Computed values

formula, symmetry, system, method, surface energy [J/m²]
TaTe2Cl2, P-1, (001) surface, r²SCAN+rVV10, 0.14
(10-10)-oriented NiPd surface, R-3m, 4.6 Å thick, DFT-PBEsol, 2.04